| Crystal | Symmetry | Case | Theory | Remark | Result |
|---|---|---|---|---|---|
| trigonal cadmium nickel rhodium fluoride CdNiRhF6 | P-31c | - | DFT-HSE06 | - | highest Ni on-site moment magnitude within atom-centered spheres 1.76 Bohr magnetons; highest Rh on-site moment magnitude within atom-centered spheres 0.71 Bohr magnetons |
| PuMgBe2H8 | P-3 | - | DFT-r2SCAN | - | N(EF) 0.050 per eV per atom |
| cubic zirconium ruthenium bromide Zr6RuBr15 | Im-3m | - | r²SCAN+rVV10 | - | N(EF) 0.45 per eV per atom |
| hexagonal Hf-Ni compound HfNi3 | P63/mmc | - | DFT-r2SCAN | - | ⟨V_Bader⟩(Hf) 12.1 Å³; ⟨V_Bader⟩(Ni) 12.7 Å³ |
| tetragonal Mo-Pt-Ag compound MoPt6Ag | P4/mmm | - | DFT-r2SCAN | - | d ln M/d ln V 5.45; bulk modulus under hydrostatic loading 247 GPa |
| monoclinic manganese gold telluride MnAuTe4 | P2/m | - | DFT-HSE06 | - | theoretical Eg 0.00 eV |
| hexagonal Y-Hf compound YHf | P-6m2 | - | DFT-r2SCAN | - | Vzz(Y) -1.08 ×10²¹ V/m²; Y quadrupolar asymmetry parameter ηQ 0.00; Vzz(Hf) 21.8 ×10²¹ V/m²; Hf quadrupolar asymmetry parameter ηQ 0.00; modulus of the hafnium nuclear quadrupole coupling e²Qq/h 1774 MHz; frequency of the uppermost Hf NQR line 380 MHz |
| Pd5In | P-62m | on the lattice of Ag5In | DFT-r2SCAN | doubtful | bulk resistivity at room temperature 17.1 μΩ cm |